Computed values

[r²SCAN+rVV10] hafnium tantalum telluride HfTa2Te6 [C2/m, no. 12]: monolayer total magnetic moment = 1.05 μB per formula unit, overall nucleus-to-nucleus thickness of the 2D sheet = 3.71 Å, center-to-center distance between adjacent layers in the bulk = 6.83 Å, shortest interlayer contact = 3.91 Å
[r²SCAN+rVV10] Y2C [P-3m1]: monolayer total magnetic moment = 1.98 μB per formula unit, overall nucleus-to-nucleus thickness of the 2D sheet = 2.66 Å, monolayer strain on release from the crystal = -0.4 %, center-to-center distance between adjacent layers in the bulk = 6.16 Å, shortest interlayer contact = 4.05 Å